First-principles data

When β-ZrNCl is calculated with r2SCAN+rVV10, the mean on site force constant (Zr) is 318 N/m, the mean on site force constant (N) is 270 N/m and the mean on site force constant (Cl) is 82 N/m.